DFT results

When rhombohedral Cd$_{4}$HgSe$_{2}$Te$_{3}$ (R3m) (lattice parameters set to HgZn$_{4}$Se$_{2}$Te$_{3}$ values) is calculated with r2SCAN, the average nearest-neighbor distance is 2.602 Å and the average nearest-neighbor distance at the 4-coordinate Cd site is 2.613 Å.
When tetragonal Pb$_{2}$HfSiO$_{8}$ (I-4m2) (lattice parameters set to HfSn$_{2}$SiO$_{8}$ values) is calculated with PBEsol, the average nearest-neighbor distance is 1.852 Å and the average distance from the Pb site to the atoms in its nearest-neighbour shell is 2.138 Å.
When trigonal SnNi$_{2}$MnSc$_{2}$ (P-3m1) (lattice parameters set to Sc$_{2}$MnRu$_{2}$Sn values) is calculated with r2SCAN, the average nearest-neighbor distance is 2.689 Å and the average nearest-neighbor distance at the 14-coordinate Ni site is 3.042 Å.
We ran PBEsol on a thin (101)-oriented layer of Nb$_{2}$Ta$_{5}$ (~10 Å slab cut parallel to {710} of the cubic parent structure, with Ti occupying the outermost Ta sites) and found that its average nearest-neighbor distance is 2.744 Å, its thickness between the outermost atoms is 8.881 Å and its first-neighbor distance from a substitutional site to the film's host atoms is 2.696 Å.
When LiZrPdIn (F-43m) (on the lattice of LiTiPdIn) is calculated with r2SCAN, the average nearest-neighbor distance is 2.743 Å and the average nearest-neighbor distance at the 8-coordinate Zr site is 2.743 Å.
We ran HSE06 on the (001) surface of monoclinic LaSeO$_{3}$F (P2$_{1}$/m) (film 6.7 angstroms in thickness) and found that its average nearest-neighbor distance is 1.892 Å, its slab thickness between the outermost nuclei is 4.455 Å and its minimum distance between any two atoms is 1.689 Å.
We ran r2SCAN on LaRhSi2 (Cmcm) (+2% uniaxial strain along [010], other dimensions held) and found that its average nearest-neighbor distance is 2.622 Å, its shortest Si–neighbor distance in the first coordination shell is 2.415 Å and its longest Si–X distance (X = first-shell neighbor) is 2.526 Å.
We ran r2SCAN on the (110) surface of cubic RuNbTa$_{2}$ (Fm-3m) (film 13.5 angstroms in thickness) and found that its average nearest-neighbor distance is 2.713 Å, its slab thickness between the outermost nuclei is 11.59 Å and its minimum distance between any two atoms is 2.649 Å.
We ran r2SCAN on the (010) surface of orthorhombic AlZn$_{2}$Rh$_{3}$ (Cmmm) (film 18.9 angstroms in thickness) and found that its average nearest-neighbor distance is 2.560 Å, its slab thickness between the outermost nuclei is 16.98 Å and its minimum distance between any two atoms is 2.541 Å.
We ran r2SCAN on monoclinic ZrHfSi$_{2}$O$_{8}$ (Pm) (lattice parameters set to HfZrTi$_{2}$O$_{8}$ values) and found that its average nearest-neighbor distance is 1.819 Å and its average nearest-neighbor distance at the 5-coordinate Si site is 1.826 Å.
When trigonal Lu$_{2}$C (P-3m1) (lattice parameters set to Sc$_{2}$C values) is calculated with r2SCAN, the average nearest-neighbor distance is 2.328 Å and the average nearest-neighbor distance at the 3-coordinate Lu site is 2.328 Å.
We ran HSE06+D3 on triclinic As$_{2}$S$_{3}$ (P-1) (+1.5% [010] uniaxial strain, lateral dimensions fixed) and found that its average nearest-neighbor distance is 2.252 Å, its shortest S–neighbor distance in the first coordination shell is 2.246 Å and its longest S–X distance (X = first-shell neighbor) is 2.264 Å.